[r2SCAN] Cu2As/gallium nitride (0001) Schottky contact: interfacial energy γ = 1.23 J m-2
[r2SCAN+rVV10 with HSE06 band edges] orthorhombic KCuS (No. 62), Mn dopant on a Cu site, under the most favorable growth conditions for the defect: E_form (EF at midgap) = 1.86 eV